DFT results

According to r²SCAN, HfVPt2 (Imma) has a formation energy of -0.6 eV/atom. At the r²SCAN level, monoclinic Co7La3B2 (C2/m) shows a C44 of 30.1 GPa, a C55 of 39.7 GPa, a C66 of 47.7 GPa, a C15 of 2.4 GPa, a C25 of 12.9 GPa and a C35 of 6.7 GPa. According to r²SCAN+D3(BJ), a Cl dopant on a Br site in tetragonal YbOBr (P4/nmm) (substituted fraction x = 1/8) (remark: doubtful) has a calculated energy gap between occupied and unoccupied states of 0.000 eV. At the r²SCAN+U level, tetragonal V2O5P (I41/amd) (remark: metallic, and in good metals electrons carry most of the heat) shows an electronic contribution to the thermal conductivity (WF law, PBEsol, 300 K) of 2.4 W m⁻¹ K⁻¹, a Pugh's ductility index (B/G) of 1.86, a speed of sound (longitudinal) of 8.75 km s⁻¹, a S-wave velocity VS of 4.89 km s⁻¹, an average speed of sound of 5.45 km s⁻¹, a Debye characteristic temperature of 723 K and a minimal lattice thermal conductivity (k_min) of 2.0 W m⁻¹ K⁻¹. At the r²SCAN level, monoclinic Ni6Co2W (C2/m) shows a plasma frequency ωp of 3.24 eV, an rms electron group velocity at EF of 2.17 ×10⁵ m/s, a ρλ of 11.3 ×10⁻¹⁶ Ω m², a plasma frequency along the direction where it is lowest of 2.91 eV, a largest intraband plasma frequency of 3.42 eV and a product of bulk resistivity and mean free path (ρ0λ) along the optimal axis of 10.3 ×10⁻¹⁶ Ω m². At the r²SCAN+rVV10 level, GeTeSe (P-1) shows a density of 4.90 g/cm^3, a decomposition energy ΔEd (compound minus competing phases) of 1 meV per atom and an energy of cohesion of 3.26 eV/atom. In the lab, GeTeSe (β) shows a density of 5.2 g/cm³ (after shock compression). At the r²SCAN+rVV10 level, a film of Nb3Si2(100) on CdGeAs2(110) (remark: this method failed a lab check: work of separation) shows a work of separation (WoS) of 2.39 J/m². At the r²SCAN level, monoclinic PdNa2P2O7 (C2/c) shows a formation energy relative to the convex hull of 0.0 meV per atom, an energy of cohesion of 4.86 eV/atom and a density of 3.50 g/cm^3. At the r²SCAN+U level, Cs3MoF6 (I4/mmm) shows a magnetic moment per atom of 0.3 Bohr magnetons per atom. According to r²SCAN, orthorhombic LiCo2Zr2 (Immm) ([010] axis strained by -3%, remaining dimensions unchanged) has a strain-induced change in total energy of 8.834 meV per atom and a stress along the uniaxial loading direction (positive for tension) of -6.089 GPa. According to r²SCAN+U, interstitial Ag in triclinic Fe4DyBaO7 (P1) (remark: with the framework broken) has a binding energy Eb of one inserted Ag atom of -3.00 eV. According to r²SCAN+rVV10, a film of ferroelectric orthorhombic ZrO2(110) on NbRuSb(110) has a work of separation (WoS) of 1.71 J/m², a d_min (film–substrate) of 1.86 angstrom and an interface dipole of -1.28 eV. At the r²SCAN level, monoclinic Ga5CuS8 (C2) shows a main component Vzz of the EFG tensor at Cu of 0.81 ×10²¹ V/m², a Cu quadrupolar asymmetry parameter ηQ of 0.70, an absolute value of eQV_zz/h at the copper nucleus of 4.32 MHz and a highest Cu NQR frequency of 2.33 MHz. According to r²SCAN, cubic Fe3PaB (Pm-3m) has a m(Pa) of -0.64 Bohr magnetons, a m(Fe) of 1.05 Bohr magnetons and a m(B) of -0.10 Bohr magnetons. At the PBEsol+DMFT level, orthorhombic NbMg3O4 (Cmmm) shows a largest long-lived d-shell local moment in the paramagnetic state of 1.304 Bohr magnetons and a largest instantaneous d-shell magnetic moment of 1.878 Bohr magnetons. According to rVV10, rhombohedral Mn3VTe8 (R-3m) has a DOS near EF (about ±0.4 eV) of 0.570 states/eV per atom, a spin polarization around the Fermi energy of 31.07 %, a Hill shear modulus of 13.09 GPa, an E_VRH of 34.62 GPa, an elastic modulus C11 of 64.93 GPa and an elastic modulus C12 of 19.78 GPa. According to r²SCAN+rVV10, a randomly mixed alloy of TiSe0.514S1.486 (P-3m1) has a formation energy of -1.5 eV/atom. According to PBEsol on HSE06 bands, electrons in In7AlP8 (F-43m) has a multivalley density of states effective mass (300 K) of 0.11 m_e, an effective DOS N_eff (T = 300 K) of 0.092 ×10¹⁹ per cm³, a modeled Seebeck coefficient at a carrier concentration of 1 × 10¹⁸ cm⁻³ and 300 K of -170 uV/K, a PF_max (model, 300 K) of 13 μW/(cm K²), a high-frequency dielectric constant of 9.00 and a total dielectric constant (electronic + ionic) of 11.8. According to r²SCAN, trigonal GaZnAu2Pb (P3m1) (remark: doubtful: it relaxed to a cell whose proportions differ from the given one's by over 8%) has a lowest zone-center optical phonon frequency (negative if imaginary) of 41.79 cm^-1. According to r²SCAN+rVV10, a neutral Sn vacancy in Ba3SnP3 (P21/c) (Sn-rich) has a variation of the total magnetic moment of 0.0 Bohr magnetons. At the r²SCAN level, a neutral missing Fe atom in cubic Al2Fe (Fd-3m) (24 atoms per supercell) shows a DOS near EF (about ±0.4 eV) of 0.473 states/eV per atom, a spin polarization around the Fermi energy of -48.15 %, a total magnetization of the cell of 8.927 Bohr magnetons and a largest single-site spin moment (m_max) of 2.193 Bohr magnetons. At the linear response in r²SCAN level, hexagonal Be15Pd2Li (P-6m2) shows a λep (r2SCAN) of 0.31. According to r²SCAN, hexagonal Cr2Ta (P63/mmc) has a 5d-projected electron count per Ta site in the occupied bands of 3.9, an occupied Ta 5d band centre relative to EF of -2.47 eV, a 3d-projected electron count per Cr site in the occupied bands of 5.2 and an occupied Cr 3d band centre relative to EF of -2.13 eV. At the r²SCAN level, tetragonal Ga3ZnCu4Ca2 (P-4m2) shows a main component Vzz of the EFG tensor at Ca of 0.49 ×10²¹ V/m², a Ca quadrupolar asymmetry parameter ηQ of 0.22, an absolute value of eQV_zz/h at the calcium nucleus of 0.480 MHz, a highest Ca NQR frequency of 0.102 MHz, a main component Vzz of the EFG tensor at Zn of 2.14 ×10²¹ V/m² and a Zn quadrupolar asymmetry parameter ηQ of 0.00. At the r²SCAN with HSE06 band edges level, a Ni dopant on a Ga site in tetragonal GaAgSiS4 (I-4) (Δμ at the growth limit of lowest defect ΔHf) (remark: further charges may be stable) shows a formation energy (charge +3, Fermi level at VBM) of 1.12 eV, a formation energy (charge +2, Fermi level at VBM) of 0.97 eV, a formation energy (charge +1, Fermi level at VBM) of 0.44 eV, a formation energy (charge 0, Fermi level at VBM) of 0.88 eV, a formation energy (charge -1, Fermi level at VBM) of 2.16 eV and a formation energy (charge -2, Fermi level at VBM) of 5.18 eV. According to r²SCAN+rVV10, monoclinic Zn3AgCa2 (Cm) has a density of 5.10 g/cm^3, a decomposition energy ΔEd (compound minus competing phases) of 1 meV per atom, an energy of cohesion of 2.40 eV/atom and a N(EF) of 0.54 per eV per atom. At the HSE level, cubic Hg3MnSe4 (P-43m) (AFM, alternating (111) planes) shows a magnetic moment per atom of 0.0 Bohr magnetons per atom. According to r²SCAN, a (010) slab of orthorhombic Er2SbSe (Pmmn) has a ΔE_ads of undissociated NH3 at the r²SCAN level of -1.07 eV. At the r²SCAN+rVV10 level, non-crystalline Sn0.51Ga0.39Zn0.1O1.7 (remark: a learned potential made the glass; this method failed its lab check; its conductivities tend to be low) shows an Allen-Feldman thermal conductivity at 300 K of 0.823 W m⁻¹ K⁻¹ and a thermal diffusivity α at 300 K of 0.328 mm²/s. According to r²SCAN, a (210) slab of cubic La32N31S (Pm-3m) has a surface energy per unit area of 0.8 J/m². According to r²SCAN, the (10-12) surface of HoAgPb (P63mc) (ending in half a plane of Ag over Pb) has an average surface energy of the two slab faces of 1.04 J/m² and an isotropic part of the mean tensile surface stress of 0.9 N/m. At the r²SCAN level, monoclinic Cu3BaSi2 (C2/m) shows an unscreened Drude ħω_p of 4.18 eV, a lowest unscreened intraband plasma energy over electric-field directions of 2.66 eV, a lowest bulk plasmon energy of 12.51 eV, a quasi-static Q_LSPR (−ε1/ε2) at 633 nm of 0.16, a total solar absorptance of an opaque surface of 43 % and a light transmittance τv of a 10 nm layer of 34 %.